Calculated properties

Calculations on Ge₂AsTe₆(111̄) (No. 15) with r2SCAN+rVV10 yield a γ_surf of 0.32 J/m2.

With DFT (r2SCAN), we obtain for Ca₈Pd₃Pt₂ (No. 65) a real dielectric function ε1(633 nm) of -9.2 and an optical dielectric constant (imaginary part, 633 nm) of 13.